r²SCAN+rVV10 gives FeIn2Se4 (I-42m) an elastic constant (C11) of 48.3 GPa, an elastic constant (C12) of 31.7 GPa, an elastic constant (C13) of 27.9 GPa, an elastic constant (C33) of 50.1 GPa, an elastic constant (C44) of 25.8 GPa and an elastic constant (C66) of 29.5 GPa.
r²SCAN+U gives InGaCrF6 (C2) an elastic constant (C44) of 10.8 GPa, an elastic constant (C55) of 9.7 GPa, an elastic constant (C66) of 12.4 GPa, an elastic constant (C15) of 2.6 GPa, an elastic constant (C25) of -4.9 GPa and an elastic constant (C35) of -1.3 GPa.
r²SCAN+rVV10 gives InSe (Pnnm) an elastic constant (C44) of 20.4 GPa, an elastic constant (C55) of 20.0 GPa and an elastic constant (C66) of 30.3 GPa.
r2SCAN predicts that Ga<sub>2</sub>Y<sub>2</sub>Si (C2/m) has an elastic constant (C44) of 71.5 GPa, an elastic constant (C55) of 51.8 GPa, an elastic constant (C66) of 55.7 GPa, an elastic constant (C15) of -10.5 GPa, an elastic constant (C25) of 0.8 GPa and an elastic constant (C35) of -20.1 GPa.